DFT results

Mg2Hf3Zn2 (Cmmm) by r2SCAN => density of states at the Fermi level with spin-orbit coupling 0.62 per eV per atom, cohesion energy calculated with SO coupling 3.54 eV/atom
Y₄PTe₂Se (P2/m, monoclinic) by r2SCAN+rVV10 => density of states at the Fermi level with spin-orbit coupling 0.37 per eV per atom
Co₄NiPt₅ (P4/mmm, tetragonal) by r2SCAN => density of states at the Fermi level with spin-orbit coupling 0.82 per eV per atom, cohesion energy calculated with SO coupling 5.01 eV/atom
NbNi₄Ir (F4̄3m, cubic) by r2SCAN => density of states at the Fermi level with spin-orbit coupling 0.62 per eV per atom, cohesion energy calculated with SO coupling 5.46 eV/atom